Simulation summary

formula & space group & functional & remark & result \\
\hline
MnLaSi & P4/nmm & WC & - & total magnetic moment per formula unit 1.76 μB \\
AgTiF5 & Imm2 & r2SCAN meta-GGA & - & magnetic moment 0.00 μB per formula unit \\
Sc3ZnC2 & P63/mmc & r2SCAN meta-GGA & - & magnetic moment per formula unit 0.31 μB \\
(NO)(AsF6) & Pa-3 & r2SCAN+rVV10 & - & total spin moment 0.00 μB/formula unit \\
NaSnO$_{5}$P & C2/c & DFT-LDA & - & magnetic moment 0.00 μB/formula unit \\
Sn₅RuU & P4/mmm, No. 123 & GAM & - & total spin moment per formula unit 0.03 μB \\
Ta2Fe3Pt & P63/mmc & r2SCAN meta-GGA & - & net moment 0.00 μB/formula unit \\
CuSr$_{2}$LiH$_{6}$ & I4/mmm & r2SCAN meta-GGA & - & net magnetic moment per f.u. 0.00 μB \\
ZrFe6Si6 & P6/mmm & DFT (PBEsol) & not the ground state & net magnetic moment 7.35 μB per formula unit \\
Ca2Pd6Sb & Fm-3m & r2SCAN meta-GGA & - & net magnetic moment 0.00 μB/formula unit \\
VW$_{3}$S$_{6}$Se$_{2}$ & P3m1 & DFT-LDA & another spin order may be lower & net magnetic moment 0.71 μB/formula unit \\
PdFe$_{2}$S$_{4}$ & P-1 & r2SCAN+rVV10 & - & total spin moment 0.00 μB per formula unit \\
V$_{2}$LiO$_{4}$ & P4$_{1}$ & r2SCAN+U & - & total magnetic moment 3.00 μB per formula unit \\
GdZrSb & I4/mmm & r2SCAN meta-GGA & other calculations of this phase find no net moment & net magnetic moment 7.79 μB per formula unit \\
Co2TeSeBr2 & Pmm2 & r2SCAN+rVV10 & - & net moment 0.00 μB/formula unit \\
ZrSc$_{3}$N & R-3m & r2SCAN meta-GGA & the magnetic order is undecided & net magnetic moment per f.u. 0.44 μB \\